Q: What does rev-vdW-DF2 give for rhombohedral GaGe2V (R3m, rhombohedral)?
A: The unit-cell volume (hexagonal axes, 12 atoms) is 202.8 Å³.

Q: What does r²SCAN+rVV10 give for trigonal AuBi4Te7 (P-3m1, trigonal)?
A: The unit-cell volume (Z = 1) is 392.6 Å³.